ZrAuGa (space group F4̄3m), uniaxially strained by +1.5% along [001], zero transverse strain / PBEsol / strain energy: 2.232 meV per atom / axial stress under uniaxial loading (tensile positive): 2.582 GPa